DFT results

Q: What does r²SCAN+rVV10 give for WHfK2O6 (Fm-3m)?
A: The magnetic moment is 0.00 μB per formula unit.

Q: What does DFT-r2SCAN give for MgGd (P4/mmm)?
A: The magnetic moment per formula unit is 0.00 μB.